* Bi2ZnB2O7 (Pba2, orthorhombic): AM05 isotropic shear modulus 46.8 GPa, isotropic Young's modulus 120 GPa, isotropic Poisson's ratio 0.286, elastic constant C11 163 GPa, elastic constant C12 57.8 GPa, elastic constant C13 61.4 GPa